DFT results

Ra(PF6)2 [P1, triclinic]
functional: HSE06
calculated monolayer bandgap Eg: 9.95 eV

InOCl [Pmmn]
functional: r²SCAN+rVV10
calculated monolayer bandgap Eg: 3.39 eV
calculated lowest single-layer direct bandgap: 3.66 eV

SrCdSbBr [R-3m, rhombohedral]
functional: r²SCAN+rVV10
calculated monolayer bandgap Eg: 0.88 eV
calculated SOC-included band gap Eg of the monolayer: 0.69 eV